Simulation summary

Sc2AsO (space group R-3m, No. 166)
functional: r²SCAN
conventional cell volume (hexagonal axes): 185.0 Å³
number of atoms in the cell: 12
volume per atom: 15.42 Å³

ZrPdSi (space group P-62m, No. 189)
functional: SG4
conventional cell volume (Z = 3): 145.1 Å³